Simulation summary

[r2SCAN+SOC] Mg2ZnO3 (Cmc21), holes: Seebeck coefficient at 900 K (doping 1e+18 per cm³) = 893 μV/K, Seebeck coefficient at 900 K (doping 1e+19 per cm³) = 695 μV/K, Seebeck coefficient at 900 K (doping 1e+20 per cm³) = 497 μV/K, Seebeck coefficient at 900 K (doping 1e+21 per cm³) = 302 μV/K
[r2SCAN meta-GGA] LiTeO2Br (P2_1/m): volume = 17.5 Å³/atom
[HSE06 hybrid DFT] Li3Mn2PuSe6 (C2/m): theoretical gap of one spin = 2.93 eV
[r2SCAN meta-GGA] TaNb2Ir (P4_2/mmc): mean Bader charge (Ta) = 0.72 e, mean Bader charge (Nb) = 0.78 e, mean Bader charge (Ir) = -2.29 e